Simulation summary

| Crystal | Space group | Method | Result |
|---|---|---|---|
| inverse spinel MgIn2O4 | Imma | HSE06 | calculated min. direct gap 2.97 eV |
| Bi2CmO4Br | P4/mmm | r2SCAN | net magnetic moment 0.00 μB per formula unit |